First-principles data

Compound, Space group, Theory, Remark, Conduction-band effective mass [m0]
Ba4Li3AgSb4, Imm2, DFT (r2SCAN), doubtful, 0.31